With hybrid DFT (HSE06), we obtain for CdHgZn2Te4 (P-42m) a calculated lowest direct bandgap of 1.266 eV and a reciprocal of the direction-averaged inverse hole effective mass of 0.189 m_e. With hybrid DFT (HSE06), we obtain for CaNiF6 (R-3) (+4.5% uniaxial strain along [1-100]) a calculated lowest direct bandgap of 4.385 eV. With DFT-PBEsol, we obtain for Hg2Be3Se3Te2 (Cm, monoclinic) a calculated lowest direct bandgap of 0.409 eV. With evGW0@r²SCAN, we obtain for Hf2ZrTiO8 (C2/m) (+0.5% biaxial strain in the (001) plane) a calculated lowest direct bandgap of 4.772 eV. With r²SCAN+D4, we obtain for the (11-20) surface of Li2Ba2SbBi (P-6m2) (9.8 Å film) a calculated lowest direct bandgap of 1.004 eV. With HSEsol, we obtain for 10H-SiC (P3m1) (at 4 GPa) a calculated lowest direct bandgap of 4.083 eV. Experimentally, SiC (3C, F-43m) at ambient pressure has a smallest direct gap of 6.0 eV (298 K). With hybrid DFT (HSE06), we obtain for Nb2YK3O8 (P-3m1, trigonal) a calculated lowest direct bandgap of 6.026 eV. With hybrid DFT (HSE06), we obtain for AlScCdSe2Te2 (C2, monoclinic) a calculated lowest direct bandgap of 2.371 eV.